Formula & Symmetry & Theory & Result \\
\hline
V6CrGa intermetallic & Pm-3 & r²SCAN & cell volume (8 atoms) 105.8 Å³; volume per atom 13.23 Å³ \\
MnCo2Al4 intermetallic & R-3m & r²SCAN & unit cell volume (hexagonal axes) 277.8 Å³; number of atoms in the cell 21 \\
SnSi7C2 & Cm & GFN1-xTB (tight binding) & unit cell volume 358.9 Å³; number of formula units Z 2 \\
Co3N (cobalt nitride) & P-6m2 & r2SCAN-L & volume of the unit cell 37.79 Å³; number of formula units Z 1 \\